Calculated properties

Task: estimate the r2SCAN result for Mn2 Si5 Ti4 (Ibam).
Answer: net moment 0.00 μB/formula unit

Q: What does HSE06 give for Ag1 Be2 In1 Se4 (I-4)?
A: The magnetic moment is 0.00 μB per formula unit.

Task: estimate the r2SCAN+rVV10 result for Br5 Ca1 Cl1 Ga2 (Pnma).
Answer: total spin moment per formula unit 0.00 μB

Q: What does r2SCAN give for Au1 Cl6 Mn1 Rb2 (P-3m1) (remark: another spin order may be lower)?
A: The magnetic moment per formula unit is 4.01 μB.

Task: estimate the r2SCAN+rVV10 result for Rb2KCdCl5 (Pmm2).
Answer: total magnetic moment per formula unit 0.00 μ_B

Task: estimate the r2SCAN+U result for Ce4Pu3O12 (P-1).
Answer: total spin moment 0.00 μB per formula unit

Q: What does LDA give for Cd3 Ce1 (I4/mmm) (remark: another spin order may be lower)?
A: The magnetic moment is 0.81 μB per formula unit.

Task: estimate the PBE+U result for Eu2 Os3 Tl10 (P4/mbm) (remark: another spin order may be lower).
Answer: total spin moment per formula unit 14.0 μB